We ran r2SCAN on the 119Sn Mössbauer spectrum of Ca2RhSnGe [C2/m] and found that its isomer shift against CaSnO3 or SnO2 (Sn) is 1.89 mm/s, its quadrupole splitting (Sn) is -1.36 mm/s, its field gradient Vzz (Sn) is 14.6 ×10²¹ V/m² and its field gradient's asymmetry (Sn) is 0.89.

We ran r²SCAN+rVV10 on the 119Sn Mössbauer effect in SnFrSbTe3 [P21/m] and found that its isomer shift against CaSnO3 or SnO2 (Sn) is 2.83 mm/s, its quadrupole splitting (Sn) is 0.82 mm/s, its field gradient Vzz (Sn) is -9.89 ×10²¹ V/m² and its field gradient's asymmetry (Sn) is 0.06.

We ran r2SCAN on the 119Sn Mössbauer spectrum of YSnS [P4/nmm] and found that its isomer shift against CaSnO3 or SnO2 (Sn) is 2.06 mm/s, its quadrupole splitting (Sn) is 1.31 mm/s, its field gradient Vzz (Sn) is -15.8 ×10²¹ V/m² and its field gradient's asymmetry (Sn) is 0.00.

We ran r2SCAN on the 119Sn Mössbauer spectrum of InSn2S3 [Immm] and found that its isomer shift against CaSnO3 or SnO2 (Sn) is 3.78 mm/s and its quadrupole splitting (Sn) is 0.03 mm/s.

When the 119Sn Mössbauer effect in Sn2Cu2Sc [I4/mmm] is calculated with r2SCAN, the isomer shift against CaSnO3 or SnO2 (Sn) is 1.65 mm/s, the quadrupole splitting (Sn) is -0.60 mm/s, the field gradient Vzz (Sn) is 7.25 ×10²¹ V/m² and the field gradient's asymmetry (Sn) is 0.00.

When the 119Sn Mössbauer spectrum of LaRhPdSnSb [P4/nmm] is calculated with r2SCAN, the isomer shift against CaSnO3 or SnO2 (Sn) is 1.64 mm/s, the quadrupole splitting (Sn) is 0.55 mm/s, the field gradient Vzz (Sn) is -6.58 ×10²¹ V/m² and the field gradient's asymmetry (Sn) is 0.00.

When the 119Sn Mössbauer effect in SnAl3Ca4 [Pmm2] is calculated with r2SCAN, the isomer shift against CaSnO3 or SnO2 (Sn) is 1.85 mm/s, the quadrupole splitting (Sn) is 0.40 mm/s, the field gradient Vzz (Sn) is -4.69 ×10²¹ V/m² and the field gradient's asymmetry (Sn) is 0.36.

We ran r²SCAN+rVV10 on the 119Sn Mössbauer effect in SnMnCu2Te2Se2 [C2] and found that its isomer shift against CaSnO3 or SnO2 (Sn) is 2.03 mm/s, its quadrupole splitting (Sn) is 0.25 mm/s, its field gradient Vzz (Sn) is -2.76 ×10²¹ V/m² and its field gradient's asymmetry (Sn) is 0.70.

We ran r2SCAN on the 119Sn Mössbauer spectrum of Pd21Sn2P6 [Fm-3m] and found that its isomer shift against CaSnO3 or SnO2 (Sn) is 2.24 mm/s and its quadrupole splitting (Sn) is 0.00 mm/s.

We ran r²SCAN+rVV10 on the 119Sn Mössbauer effect in SnSbSe4 [P2/m] and found that its isomer shift against CaSnO3 or SnO2 (Sn) is 1.41 mm/s, its quadrupole splitting (Sn) is -0.08 mm/s, its field gradient Vzz (Sn) is 0.93 ×10²¹ V/m² and its field gradient's asymmetry (Sn) is 0.06.

We ran r2SCAN on the 119Sn Mössbauer spectrum of Pd4Zn2InSn [P4/mmm] and found that its isomer shift against CaSnO3 or SnO2 (Sn) is 1.40 mm/s, its quadrupole splitting (Sn) is -0.07 mm/s, its field gradient Vzz (Sn) is 0.90 ×10²¹ V/m² and its field gradient's asymmetry (Sn) is 0.00.

We ran r2SCAN on the 119Sn Mössbauer spectrum of Mg2SnNb2O8 [C2/c] and found that its isomer shift against CaSnO3 or SnO2 (Sn) is 4.32 mm/s, its quadrupole splitting (Sn) is 0.29 mm/s, its field gradient Vzz (Sn) is -3.36 ×10²¹ V/m² and its field gradient's asymmetry (Sn) is 0.50.